Simulation summary

DFT (LDA) predicts that FeB-type HfSi has a unit cell volume (Z = 4) of 130.9 Å³.

DFT (r2SCAN) gives zinc-blende AlAs (F-43m) a unit cell volume (8 atoms) of 182.9 Å³.

DFT (r2SCAN) predicts that Ba24Sr7GeO32 (R3m) has a unit cell volume (hexagonal axes) of 3917 Å³ and a number of formula units Z of 3.

DFT (PBEsol) gives trigonal Ba1 O8 Sb2 Zr1 (P-3m1) a unit cell volume of 214.3 Å³ and a number of formula units Z of 1.

DFT (PBEsol) predicts that monoclinic Cr2 Fe1 Se4 (C2/m) has a unit cell volume of 235.8 Å³ and a number of atoms in the cell of 14.

DFT (PBEsol) predicts that tetragonal Fe2 Pd3 Zn1 (P4/mmm) has a unit cell volume of 80.31 Å³, a number of atoms in the cell of 6 and a volume per atom of 13.39 Å³.

N12-SX predicts that Li3Sn (Fm-3m) has a unit cell volume (Z = 4) of 269.6 Å³.

DFT (r2SCAN) gives tetragonal H6 Li1 N3 Na2 (P42/m) a unit cell volume (Z = 4) of 417.6 Å³ and a volume per atom of 8.700 Å³.

SevenNet-l3i5+D3(BJ) (machine-learned potential) gives HfZrSi2N4O2 (P1) a unit cell volume of 141.2 Å³ and a number of formula units Z of 1.

MS-PBEl predicts that trigonal C1 Sn5 (P3m1) has a unit cell volume (6 atoms) of 173.4 Å³ and a volume per atom of 28.90 Å³.

DFT (PBEsol) gives hexagonal Pd1 Pt1 Ti1 (P63/mmc) a unit cell volume of 90.42 Å³ and a number of atoms in the cell of 6.

hybrid DFT (HSE06) gives KInH2F4 (I422) a unit cell volume (16 atoms) of 240.4 Å³.

DFT (LDA) predicts that tetragonal Ag1 Nb8 (I4/mmm) has a unit cell volume (Z = 2) of 309.6 Å³.

DFT (PBEsol) gives trigonal Pt1 Sb1 Se1 (P3m1) a unit cell volume (Z = 1) of 63.93 Å³ and a volume per atom of 21.31 Å³.

DFT (r2SCAN) gives monoclinic Ba3 P4 Tl2 (C2/c) a unit cell volume (Z = 4) of 1120 Å³.

DFT (PBEsol) gives hexagonal Au1 Ge1 Sc1 (P63mc) a unit cell volume of 109.2 Å³, a number of formula units Z of 2 and a volume per atom of 18.20 Å³.

MACE-MPA-0 (machine-learned potential) gives trigonal Ca3 Ge2 O14 Sc3 Ta1 (P321) a unit cell volume of 318.8 Å³ and a number of formula units Z of 1.

hybrid DFT (HSE06) gives trigonal C2 N4 Nb3 V3 (P3m1) a unit cell volume of 116.4 Å³, a number of atoms in the cell of 12 and a volume per atom of 9.697 Å³.

DFT (PBEsol) predicts that orthorhombic Se7 Ta1 Y3 (Cmcm) has a unit cell volume of 1132 Å³, a number of formula units Z of 4 and a volume per atom of 25.74 Å³.

PET-OMat-S (machine-learned potential) predicts that tetragonal Co3 Ni1 (I4/mmm) has a unit cell volume of 173.2 Å³ and a number of atoms in the cell of 16.

DFT (PBEsol) predicts that cubic Cl6 Nb1 Rb2 (Fm-3m) has a unit cell volume of 985.5 Å³, a number of atoms in the cell of 36 and a volume per atom of 27.38 Å³.

r2SCAN+rVV10 gives monoclinic Co2 Fe1 Se4 (C2/m) a unit cell volume of 237.3 Å³, a number of formula units Z of 2 and a volume per atom of 16.95 Å³.

DFT (r2SCAN) gives hexagonal C2 Re3 W1 (P-6m2) a unit cell volume of 70.26 Å³ and a number of formula units Z of 1.

DFT (r2SCAN) predicts that MoFe3Al6Si2 (P4/mmm) has a unit cell volume of 156.2 Å³ and a number of formula units Z of 1.

hybrid DFT (HSE06) predicts that monoclinic Au1 Sb1 Te1 (C2/m) (remark: doubtful: it relaxed to a cell whose proportions differ from the given one's by over 8%) has a unit cell volume of 341.1 Å³, a number of atoms in the cell of 12 and a volume per atom of 28.43 Å³.

DFT (r2SCAN) gives orthorhombic B1 Hf2 N1 (Cmcm) a unit cell volume of 196.3 Å³ and a number of formula units Z of 4.

r2SCAN+U predicts that hexagonal Ca1 F7 Ni1 Y1 (P63mc) has a unit cell volume of 334.0 Å³, a number of formula units Z of 2 and a volume per atom of 16.70 Å³.

DFT (r2SCAN) predicts that tetragonal Co4 Nb1 Sc3 (P4/mmm) has a unit cell volume of 122.9 Å³ and a number of atoms in the cell of 8.

DFT (r2SCAN) predicts that CsPdO6I (P312) has a unit cell volume (Z = 1) of 158.2 Å³.

r2SCAN+rVV10 gives monoclinic Br6 Ga1 Ho1 (P21/c) a unit cell volume of 1074 Å³ and a number of formula units Z of 4.

PET-OMAD-S (machine-learned potential) predicts that Cd4SeS3 (Amm2) has a unit cell volume of 408.8 Å³, a number of formula units Z of 2 and a volume per atom of 25.55 Å³.

PET-MAD-S 1.6 (machine-learned potential) predicts that monoclinic P2 S4 Sc8 Se1 Te1 (C2/m) has a unit cell volume of 619.3 Å³, a number of formula units Z of 2 and a volume per atom of 19.35 Å³.